Formula, Space group, Theory, Strain ε of the layer when freed from the bulk [%], Bulk interlayer spacing [Å], Shortest interlayer contact [Å]
rhombohedral Ba8Au3Zn, #166, r2SCAN+rVV10, 0.9, 7.37, 4.67
ZnGeSe2, R3m, r2SCAN+rVV10, -1.2, 7.09, 3.26
hexagonal NaSnN, #186, r2SCAN+rVV10, 1.9, 5.40, 3.36